Calculated properties

* Cr4AgZnTe8 (F-43m): r²SCAN+rVV10 volume of the unit cell 1475 Å³, number of atoms in the cell 56, volume per atom 26.34 Å³
* CoFeTaSi (F-43m, #216): HISS volume of the unit cell 196.8 Å³, number of formula units Z 4
* Cu3YO4 (Pm-3n, #223): r²SCAN+U volume of the unit cell (Z = 2) 176.6 Å³
* GaInCuPSe2 (Imm2, #44): r²SCAN+rVV10 volume of the unit cell 273.5 Å³, number of formula units Z 2, volume per atom 22.79 Å³
* Ga6CdMgBa2 (C222, #21): DFT-PBEsol volume of the unit cell 458.8 Å³, number of atoms in the cell 20
* WTa2ZrC4 (C2/m, #12): DFT-HSE06 volume of the unit cell (Z = 2) 178.8 Å³
* protactinium diantimonide (PaSb2) (P4/nmm, #129): DFT-r2SCAN volume of the unit cell (6 atoms) 165.7 Å³, volume per atom 27.62 Å³
* O2PdF5 (P1, #1): r²SCAN+rVV10 volume of the unit cell (Z = 1) 101.2 Å³
* Be2SSe (P-4m2): PBEsol+D3(BJ) volume of the unit cell (4 atoms) 60.59 Å³, volume per atom 15.15 Å³
* CaGe2Bi2 (P21/m, #11): DFT-r2SCAN volume of the unit cell 288.9 Å³, number of atoms in the cell 10, volume per atom 28.89 Å³
* 2H-copper scandium oxide: DFT-PBEsol volume of the unit cell 100.9 Å³, number of formula units Z 2
* Sn3TlRb2F9 (P31m, #157): DFT-PBEsol volume of the unit cell (Z = 1) 281.1 Å³, volume per atom 18.74 Å³
* WYO3N (Pc, #7): r²SCAN+rVV10 volume of the unit cell (12 atoms) 147.0 Å³
* VGaNa4N4 (I222, #23): DFT-r2SCAN volume of the unit cell (Z = 2) 269.6 Å³, volume per atom 13.48 Å³
* TaC2 (P6/mmm, #191): DFT (LDA) volume of the unit cell (Z = 1) 25.90 Å³
* Sn2CdSe2Te (P3m1, #156): DFT-PBEsol volume of the unit cell (6 atoms) 159.2 Å³